Calculated properties

With r²SCAN+rVV10, we obtain for Fr2Cd2Te2S (C2/m) a field gradient Vzz (Fr) of 13.2 ×10²¹ V/m², a field gradient's asymmetry (Fr) of 0.54, a field gradient Vzz (Cd) of -4.49 ×10²¹ V/m², a field gradient's asymmetry (Cd) of 0.78, a field gradient Vzz (Te) of -12.9 ×10²¹ V/m² and a field gradient's asymmetry (Te) of 0.88. Calculations on Ti3Ga2Al (C2/c) with r2SCAN yield a field gradient Vzz (Ga) of 5.66 ×10²¹ V/m², a field gradient's asymmetry (Ga) of 0.56, a quadrupole coupling size (Ga) of 23.4 MHz, a highest NQR line (Ga) of 12.3 MHz, a field gradient Vzz (Al) of 2.15 ×10²¹ V/m² and a field gradient's asymmetry (Al) of 0.21. With r2SCAN, we obtain for Co3NiAlGe3 (R3) a field gradient Vzz (Co) of -2.82 ×10²¹ V/m², a field gradient's asymmetry (Co) of 0.47, a quadrupole coupling size (Co) of 28.6 MHz, a highest NQR line (Co) of 5.99 MHz, a field gradient Vzz (Ni) of -0.37 ×10²¹ V/m² and a field gradient's asymmetry (Ni) of 0.00. Calculations on AuP2 (C2/c) with r2SCAN yield a field gradient Vzz (P) of -3.97 ×10²¹ V/m² and a field gradient's asymmetry (P) of 0.77. Calculations on La2ScNiIr2Sn3 (Amm2) with r2SCAN yield a field gradient Vzz (La) of 7.02 ×10²¹ V/m², a field gradient's asymmetry (La) of 0.65, a quadrupole coupling size (La) of 34.9 MHz, a highest NQR line (La) of 7.15 MHz, a field gradient Vzz (Sc) of 2.87 ×10²¹ V/m² and a field gradient's asymmetry (Sc) of 0.93. With r2SCAN, we obtain for CaNi2Pd (R-3m) a field gradient Vzz (Ni) of 0.82 ×10²¹ V/m², a field gradient's asymmetry (Ni) of 0.02, a quadrupole coupling size (Ni) of 3.23 MHz and a highest NQR line (Ni) of 1.61 MHz. Calculations on La2AgSi3 (Fmmm) with r2SCAN yield a field gradient Vzz (Ag) of 7.60 ×10²¹ V/m² and a field gradient's asymmetry (Ag) of 0.09. Calculations on chromium silicon tritelluride (CrSiTe3) (R-3) with r²SCAN+rVV10 yield a field gradient Vzz (Te) of 36.2 ×10²¹ V/m² and a field gradient's asymmetry (Te) of 0.31. With r2SCAN, we obtain for Mg4PdSb (C2/c) a field gradient Vzz (Pd) of -11.3 ×10²¹ V/m², a field gradient's asymmetry (Pd) of 0.23, a quadrupole coupling size (Pd) of 180 MHz, a highest NQR line (Pd) of 53.5 MHz, a field gradient Vzz (Sb) of 8.31 ×10²¹ V/m² and a field gradient's asymmetry (Sb) of 0.74. Calculations on La2RhIn3 (Pmm2) with r2SCAN yield a field gradient Vzz (Rh) of 14.0 ×10²¹ V/m² and a field gradient's asymmetry (Rh) of 0.31. Calculations on Hf2ZrCo2 (P4/mbm) with r2SCAN yield a field gradient Vzz (Hf) of -16.2 ×10²¹ V/m², a field gradient's asymmetry (Hf) of 0.88, a quadrupole coupling size (Hf) of 1317 MHz, a highest NQR line (Hf) of 258 MHz, a field gradient Vzz (Zr) of 11.3 ×10²¹ V/m² and a field gradient's asymmetry (Zr) of 0.00. With r2SCAN, we obtain for ThCr2Si2-type LaCo2Si2 (I4/mmm) a field gradient Vzz (La) of -6.96 ×10²¹ V/m², a field gradient's asymmetry (La) of 0.00, a quadrupole coupling size (La) of 34.6 MHz, a highest NQR line (La) of 7.42 MHz, a field gradient Vzz (Co) of -3.27 ×10²¹ V/m² and a field gradient's asymmetry (Co) of 0.47. Calculations on Zr3VFe4 (P4/mmm) with r2SCAN yield a field gradient Vzz (V) of -0.59 ×10²¹ V/m², a field gradient's asymmetry (V) of 0.00, a quadrupole coupling size (V) of 0.743 MHz and a highest NQR line (V) of 0.159 MHz. With r2SCAN, we obtain for ZrCrFe (C2/m) a field gradient Vzz (Zr) of -1.09 ×10²¹ V/m², a field gradient's asymmetry (Zr) of 0.41, a quadrupole coupling size (Zr) of 4.62 MHz, a highest NQR line (Zr) of 1.35 MHz, a field gradient Vzz (Fe) of -3.90 ×10²¹ V/m² and a field gradient's asymmetry (Fe) of 0.73. Calculations on Ca2Ag3AuGa4 (P-4m2) with r2SCAN yield a field gradient Vzz (Ca) of 0.74 ×10²¹ V/m², a field gradient's asymmetry (Ca) of 0.04, a quadrupole coupling size (Ca) of 0.734 MHz and a highest NQR line (Ca) of 0.157 MHz. Calculations on SrLaSeS (R3m) with r²SCAN+rVV10 yield a field gradient Vzz (Sr) of -0.54 ×10²¹ V/m², a field gradient's asymmetry (Sr) of 0.00, a quadrupole coupling size (Sr) of 4.00 MHz, a highest NQR line (Sr) of 0.667 MHz, a field gradient Vzz (La) of -0.08 ×10²¹ V/m² and a field gradient's asymmetry (La) of 0.00. With r2SCAN, we obtain for TlAsF4 (C2) a field gradient Vzz (Tl) of 5.80 ×10²¹ V/m², a field gradient's asymmetry (Tl) of 0.04, a field gradient Vzz (As) of -24.4 ×10²¹ V/m², a field gradient's asymmetry (As) of 0.14, a quadrupole coupling size (As) of 183 MHz and a highest NQR line (As) of 91.8 MHz. Calculations on Y8NiSe4S3 (R-3m) with r2SCAN yield a field gradient Vzz (Ni) of -0.49 ×10²¹ V/m², a field gradient's asymmetry (Ni) of 0.00, a quadrupole coupling size (Ni) of 1.94 MHz, a highest NQR line (Ni) of 0.968 MHz, a field gradient Vzz (S) of 1.42 ×10²¹ V/m² and a field gradient's asymmetry (S) of 0.88. With r2SCAN, we obtain for TaCrAlC (P63mc) a field gradient Vzz (C) of 0.45 ×10²¹ V/m² and a field gradient's asymmetry (C) of 0.14. Calculations on cobaltic sulfate (Co2(SO4)3) (R-3c) with r²SCAN+U yield a field gradient Vzz (Co) of -20.3 ×10²¹ V/m², a field gradient's asymmetry (Co) of 0.00, a quadrupole coupling size (Co) of 206 MHz, a highest NQR line (Co) of 44.1 MHz, a field gradient Vzz (S) of 1.39 ×10²¹ V/m² and a field gradient's asymmetry (S) of 0.16. With r2SCAN, we obtain for La3YN4 (Pm-3m) a field gradient Vzz (La) of 0.20 ×10²¹ V/m², a field gradient's asymmetry (La) of 0.00, a quadrupole coupling size (La) of 1.02 MHz, a highest NQR line (La) of 0.218 MHz and a field gradient Vzz (Y) of 0.00 ×10²¹ V/m². With r²SCAN+rVV10, we obtain for Rb2PoBr2Cl4 (I4/m) a field gradient Vzz (Br) of 30.4 ×10²¹ V/m², a field gradient's asymmetry (Br) of 0.00, a quadrupole coupling size (Br) of 227 MHz, a highest NQR line (Br) of 114 MHz, a field gradient Vzz (Cl) of 14.1 ×10²¹ V/m² and a field gradient's asymmetry (Cl) of 0.05. With r²SCAN+U, we obtain for K3MnRe2O9 (P-3m1) a field gradient Vzz (Mn) of -1.30 ×10²¹ V/m², a field gradient's asymmetry (Mn) of 0.00, a quadrupole coupling size (Mn) of 10.4 MHz, a highest NQR line (Mn) of 3.11 MHz, a field gradient Vzz (Re) of 0.41 ×10²¹ V/m² and a field gradient's asymmetry (Re) of 0.00. Calculations on SrMn3P2 (C2/m) with r2SCAN yield a field gradient Vzz (Sr) of -4.26 ×10²¹ V/m², a field gradient's asymmetry (Sr) of 0.85, a quadrupole coupling size (Sr) of 31.4 MHz and a highest NQR line (Sr) of 4.91 MHz.